DFT results

| crystal | symmetry | theory | result |
|---|---|---|---|
| Si3Ge | Fm-3m | HSE03 | unit cell volume 247.3 Å³; number of formula units Z 4 |
| Zr2Ta4Al7 | R-3m | r2SCAN meta-GGA | unit cell volume (hexagonal axes) 661.0 Å³; number of atoms in the cell 39; volume per atom 16.95 Å³ |